Task: estimate the r2SCAN+rVV10 result for In$_{2}$MnS$_{2}$Se$_{2}$ in R3m.
Answer: manganese 3d occupation number per atom 5.3, manganese 3d band centre (filled states only, Fermi level at zero) -2.52 eV, indium 5s occupation number per atom 1.0, indium 5s band centre (filled states only, Fermi level at zero) -7.28 eV, indium 5p occupation number per atom 1.6 and selenium 4p occupation number per atom 4.6

Task: estimate the r2SCAN result for Li$_{3}$NpS$_{4}$ in P2/c.
Answer: volume per atom 19 Å³/atom

Task: estimate the r2SCAN result for Hf$_{2}$Ni$_{2}$Pt in P4/mbm.
Answer: partial DOS of Hf 5d states at E$_{F}$ per eV and Hf atom 0.92, partial DOS of Ni 3d states at E$_{F}$ per eV and Ni atom 0.39 and partial DOS of Pt 5d states at E$_{F}$ per eV and Pt atom 0.18

Task: estimate the r2SCAN result for Pt2Ge3 in R-3c.
Answer: CIE L* 80, CIELAB a* -3, CIELAB b* (+ yellow, − blue) 5 and chroma C* 6

Q: What does r2SCAN shifted to the HSE06 gap give for skutterudite CoAs3 in Im-3?
A: The absorption coefficient at 589 nm from direct transitions is 17 per μm and the η$_{max}$ of an ideal 0.5 μm thick solar cell (direct transitions only) is 17.5 %.

Task: estimate the r2SCAN+rVV10 result for DyRbS$_{2}$ in R$\bar{3}$m.
Answer: EFG tensor eigenvalue V$_{zz}$ for Rb -7.00 ×10²¹ V/m², quadrupole asymmetry parameter for rubidium 0.00, Rb NQCC (absolute value) 22.6 MHz, max. NQR freq. (Rb) 11.3 MHz, EFG tensor eigenvalue V$_{zz}$ for S -0.102 ×10²¹ V/m² and quadrupole asymmetry parameter for sulfur 0.00

Q: What does rVV10 give for a 2D sheet of CrS$_{6}$Ta$_{2}$ in C2/m (2-layer)?
A: The net magnetic moment μ is 0.3 μ_B/atom.

Task: estimate the r2SCAN result for Cd$_{2}$LiPd in Fm$\bar{3}$m.
Answer: unscreened free-carrier plasma energy ħω_p 8.03 eV, first (lowest) plasmon energy 10.36 eV, −ε′/ε″ (633 nm) 4.5, solar-weighted absorptance of an optically thick sample 19 %, daylight transmission at 10 nm thickness 60 % and mean interband ε″ (800–2500 nm) 16

Q: What does Boltzmann equation in r2SCAN give for HgSe$_{3}$Zn$_{2}$ in Cc?
A: The off-diagonal fraction κ$_{OD}$/κ$_{L}$ at 300 K (BTE, r2SCAN) is 8.85 %, the r2SCAN Boltzmann-transport lattice thermal conductivity anisotropy (highest/lowest direction) at 300 K is 1.30, the lattice contribution to the thermal conductivity along the least conducting axis at 300 K, calculated by solving the BTE with the r²SCAN functional is 1.36 W m⁻¹ K⁻¹, the mean ratio of phonon line width to phonon frequency at 300 K (DFT-BTE, r2SCAN) is 3.26 % and the average lattice thermal conductivity at 300 K (r2SCAN) is 1.59 W m⁻¹ K⁻¹.

Q: What does r2SCAN+U give for NiO$_{16}$P$_{4}$V$_{3}$ in Pm?
A: The ΔE$_{hull}$ is 46 meV atom⁻¹ and the mass density is 3.63 g/cc.

Task: estimate the r2SCAN+rVV10 shifted to the HSE06 gap result for Rb2SnBr5Cl in I4mm.
Answer: refractive index for 589 nm light polarised normal to the c axis 1.94 and c-axis refractive index at 589 nm 1.90

Q: What does HSE06 give for a randomly mixed alloy of Te$_{0.933}$S$_{0.067}$ in P3$_{1}$21?
A: The calculated band gap is 0.7 eV.

Task: estimate the r2SCAN result for MnPt4Zn5 in Pmma.
Answer: shortest Pt–Zn distance 2.60 Å and shortest Mn–Zn distance 2.67 Å

Task: estimate the r2SCAN result for the O–O complex (O$_{\mathrm{P}}$–O$_{\mathrm{P}}$) in zinc-blende GaP (remark: the host may rearrange around O_P–O_P(0)).
Answer: binding energy E$_{b}$ (O$_{\mathrm{P}}$ (q = 0) + O$_{\mathrm{P}}$ (q = 0) ⇌ (O$_{\mathrm{P}}$–O$_{\mathrm{P}}$) (q = 0), positive = bound) 1.41 eV

Q: What does PBEsol give for Ag2ZnGeS3Te in Cm?
A: The lowest optical-branch frequency at the BZ center (negative for an imaginary mode) is 42.93 cm^-1.

Task: estimate the HSE06 result for Ca$_{2}$MnO$_{4}$ in I4/mmm.
Answer: calculated smallest valence-to-conduction band separation at the same k-point 2.56 eV

Task: estimate the HSE06+D3 result for SeICl in P1 (remark: without LO-TO splitting).
Answer: maximum zone-center phonon frequency (no LO-TO splitting) 388 cm^-1

Q: What does r2SCAN give for B$_{3}$MoNb in Cmcm?
A: The density of states at the Fermi level is 0.33 per eV per atom.

Task: estimate the r2SCAN result for Na2Si2O5 in P21/c (at 300 K).
Answer: lattice thermal conductivity (κ$_{l}$) along [100] 4.4 W m⁻¹ K⁻¹, b-axis lattice thermal conductivity 5.1 W m⁻¹ K⁻¹ and c-axis lattice thermal conductivity 2.2 W m⁻¹ K⁻¹

Q: What does r2SCAN+rVV10 give for CaTeO$_{3}$·H$_{2}$O in P2$_{1}$/c?
A: The E$_{form}$ is -1.8 eV atom⁻¹.

Q: What does r2SCAN give for BaPd$_{4}$Sn$_{2}$Sr in P$\bar{6}$m2?
A: The (ρλ)_max (worst transport axis) is 114 ×10⁻¹⁶ Ω m².

Q: What does HSE06 give for Ir$_{2}$MgPb$_{2}$ in Pmmn (remark: doubtful: it includes the strain energy of another functional's geometry)?
A: The E$_{form}$ is -0.1 eV atom⁻¹.

Task: estimate the r2SCAN result for AuGa$_{2}$Sc$_{2}$ in P4/mbm.
Answer: 400–700 nm absorption cross section per volume of a sphere in water in the small-particle limit 16 μm²/μm³ and 700–1350 nm absorption cross section per volume of a sphere in water in the small-particle limit 6.6 μm²/μm³

Task: estimate the r2SCAN result for α-CuN$_{2}$O$_{6}$.
Answer: electron band mass 14.00 m0